Simulation summary

antifluorite Na2Se (Fm-3m, cubic), Se-site N (NSe); r2SCAN+rVV10 with HSE06 band edges; transition level above valence band (+2/+1): 0.38 eV; transition level below conduction band (+2/+1): 2.67 eV; transition level above valence band (+1/0): 0.87 eV; transition level below conduction band (+1/0): 2.17 eV; transition level above valence band (0/-1): 2.33 eV; transition level below conduction band (0/-1): 0.72 eV
CaAu4Zn9 (I4/mcm); DFT-r2SCAN; mean Bader charge (Ca): 1.51 e; mean Bader charge (Au): -0.97 e; mean Bader charge (Zn): 0.26 e
trigonal Nb3SBr7 (P3m1, trigonal); r2SCAN and r2SCAN+rVV10 (remark: signs depend on the cell's orientation); ions' part of the Pockels coefficient (r33): -0.17 pm/V; ions' part of the Pockels coefficient (r51): -1.18 pm/V; ions' part of the Pockels coefficient (r13): -0.74 pm/V; ions' part of the Pockels coefficient (r22): -0.23 pm/V
Li(110) [Im-3m]/BaSiN2(010) [Cmce] contact; r2SCAN+rVV10 with HSE06 band edges (remark: this method failed a lab check: a barrier's change between two metals on one substrate); electron barrier: 1.85 eV; hole barrier: 2.29 eV
orthorhombic ScBiAs2O8 (Pnc2, orthorhombic); GAM; hole mass (harmonic mean over directions): 0.975 m_e
tetragonal CsNaTe (cesium sodium telluride) (P4/nmm, tetragonal), Te-site Sb (SbTe), under the most favorable growth conditions for the defect; r2SCAN+rVV10 with HSE06 band edges; formation energy with Fermi level in mid gap: 0.66 eV
Sr2IrCu3Ga4 (P-4m2); DFT-r2SCAN; shear modulus: 29.9 GPa; Young's modulus: 79.2 GPa; Poisson ratio: 0.33; density: 7.42 g/cm³; hydrostatic bulk modulus: 75.1 GPa; universal anisotropy index: 1.3
orthorhombic Ni-Ru-Al compound Ni5RuAl6 (Cmmm, orthorhombic); DFT-r2SCAN; mean Bader basin volume (Ni): 17.3 Å³; mean Bader basin volume (Ru): 24.4 Å³; mean Bader basin volume (Al): 5.6 Å³
monoclinic GeBr2F10 (P21/c, monoclinic), (001) surface, terminated by half a layer of F, with half a layer of F, Br, F, F, half a layer of F, F, Ge, F, half a layer of F and F beneath, from the bulk band edges; DFT-HSE06; surface ionization energy: 9.62 eV
Ca2YWO6 (C2/m); r2SCAN+U; energy above hull: 83 meV/atom; density: 5.64 g/cm³
Ti3Te (Pm-3m); DFT-HSE06; density of states within about 0.2 eV of the Fermi level: 0.852 states/eV per atom
F-43m HfPdSn(110) on I-42d CdSnAs2(110); r2SCAN+rVV10 with HSE06 band edges; valence offset (film less substrate): 0.578 eV
trigonal Sr3Ag2Zn2P4 (strontium silver zinc phosphide) (P-3m1, trigonal); DFT-PBEsol; density of states within about 0.4 eV of the Fermi level: 0.114 states/eV per atom; shear modulus (Hill average): 39.53 GPa; Young's modulus (Hill average): 98.91 GPa; elastic constant C11: 137.1 GPa; elastic constant C12: 50.74 GPa; elastic constant C13: 33.67 GPa
LaPtAgSn2 (P4/nmm); DFT-r2SCAN; bulk modulus: 95 GPa
tetragonal Ti-Cu-Zn compound Ti12CuZn3 (P4/mmm, tetragonal); DFT-r2SCAN; largest spin moment within a sphere: 0.60 μB
hexagonal Zr-Ir compound Zr5Ir3 (P63/mcm, hexagonal); DFT-r2SCAN; rms displacement along one axis at 0 K (Zr): 0.038 Å; rms displacement along one axis at 0 K (Ir): 0.032 Å
tetragonal Ca-Au-Al compound CaAuAl (P4/nmm, tetragonal); r2SCAN+SOC; formation energy: -0.74 eV per atom
hexagonal GaN, Ca-P pair (CaGa–PN); DFT-r2SCAN (remark: Ca_Ga–P_N can rearrange into a lower defect); metastable transition level above valence band (+2/+1): -0.26 eV
GaAl4P2As3 (I-4m2), (100) surface, 5.9 Å film; HISS; calculated smallest direct gap: 1.352 eV
orthorhombic ordered Sr0.75Ca0.25S (Cmmm, orthorhombic), (010) surface; r2SCAN+rVV10; surface energy: 0.58 J/m²
trigonal Hf2N2S (P-3m1, trigonal), Hf-site Fe (FeHf), under the most favorable growth conditions for the defect; r2SCAN with HSE06 band edges (remark: further charges may be stable); formation energy with Fermi level in mid gap: 2.36 eV
trigonal Mg2Al2S5 (magnesium aluminum sulfide) (P-3m1, trigonal); r2SCAN and r2SCAN+rVV10; highest polar longitudinal frequency: 596 cm-1
USiS (P4/nmm), (100) surface, 3.7 Å film; DFT-PBEsol; mean distance to the nearest neighbour: 2.512 Å; distance between the film's outermost nuclei: 3.588 Å; shortest distance between two atoms: 2.255 Å
orthorhombic Fe-Ni compound Fe2Ni (Cmcm, orthorhombic); DFT-r2SCAN; shear modulus: 67 GPa; Young's modulus: 179 GPa
La2MgAlN (P4/mmm); DFT-r2SCAN; formation energy: -0.74 eV per atom
tetragonal Rh-Pd-Zn compound RhPd4Zn5 (P4/mmm, tetragonal), Zn-site Al (AlZn) (site 1 of 3), 1 out of 20; DFT-HSE06 (remark: doubtful: it includes the strain energy of another functional's geometry); substitution energy: -0.68 eV
orthorhombic Er2Al3Ge4 (erbium aluminum germanide) (Cmce, orthorhombic); DFT-r2SCAN; elastic constant (C11): 111 GPa; elastic constant (C12): 48.9 GPa; elastic constant (C13): 61.9 GPa; elastic constant (C22): 164 GPa; elastic constant (C23): 66.7 GPa; elastic constant (C33): 140 GPa
orthorhombic CaZrO3 (calcium zirconium oxide) (Amm2, orthorhombic), constrained to the PbZrO3 lattice; DFT-HSE06; calculated band gap: 5.08 eV
trigonal Cr-Mn compound Cr2Mn (P-3m1, trigonal), (0001) surface, thickness t = 12.2 Å; MEAM (force field); surface energy: 2.05 J/m²
tetragonal Pt-Pd-Ag-Ga compound PtPdAgGa (P4mm, tetragonal), neutral Pt-on-Pd antisite (PtPd), vs. pure elements, 32 atoms/cell; optB88-vdW (remark: doubtful: it includes the strain energy of another functional's geometry); formation energy: 0.09 eV
PdTe2Se4I2 (P-1); r2SCAN+rVV10; mean Bader charge (Pd): 0.03 e; mean Bader charge (Te): 0.55 e; mean Bader charge (Se): -0.14 e; mean Bader charge (I): -0.27 e
hexagonal Ca-Mg-In compound Ca3Mg3In2 (P-62m, hexagonal); DFT-r2SCAN; interband ε2 (3 eV): 6.0; interband ε2 (5 eV): 3.3